{"formula": "trigonal LiTl3Co2Cl8", "sg": "P-3m1", "xc": "r²SCAN+U+rVV10 shifted to the HSE06 gap", "direct absorption onset at α = 1 μm⁻¹ [eV]": 4.31, "calculated offset of the absorption onset above the band gap [eV]": 0.08, "direct absorption onset at α = 10 μm⁻¹ [eV]": 4.85, "direct optical absorption coefficient α at λ = 589 nm [per μm]": 0.00, "photovoltaic efficiency limit of a 0.5 μm film from direct optical transitions [%]": 0.0}
{"formula": "triclinic NaLi2TiBr6", "sg": "P1", "xc": "r²SCAN+U+rVV10", "EFG Vzz (Na) [×10²¹ V/m²]": -0.09, "Na-site field-gradient asymmetry parameter": 0.57, "absolute value of the nuclear quadrupole coupling constant of sodium [MHz]": 0.227, "max. NQR freq. (Na) [MHz]": 0.120, "EFG Vzz (Ti) [×10²¹ V/m²]": 8.64, "Ti-site field-gradient asymmetry parameter": 0.08}
{"formula": "orthorhombic Ni4CuZnSi7", "sg": "Imma", "xc": "r2SCAN", "E_f [eV/atom]": -0.21}
{"formula": "MgV2O6(001) (C2/m) on HfSe2(0001) (P-3m1)", "xc": "r²SCAN+rVV10", "W_sep [J/m2]": 0.28, "minimum interfacial distance [angstrom]": 3.08, "interfacial dipole energy [eV]": 0.32}
{"formula": "Y2AuO4", "sg": "I4/mmm", "xc": "r2SCAN", "density [g/cm3]": 7.68}
{"formula": "La4Ti3O12(10-14) (R-3) on ZnSe(100) (F-43m)", "xc": "r²SCAN+rVV10", "W_sep [J/m2]": 0.897, "minimum interfacial distance [angstrom]": 1.94, "interfacial dipole energy [eV]": -1.46}
{"formula": "Fm-3m NdSb(100) on P42/mnm ZnSb2O6(100)", "xc": "r²SCAN+rVV10", "remark": "this method failed a lab check: work of separation", "W_sep [J/m2]": 1.95}
{"formula": "monoclinic Sr2NbVO6", "sg": "C2/m", "xc": "r²SCAN+U", "paramagnetic Curie–Weiss temperature [K]": -61}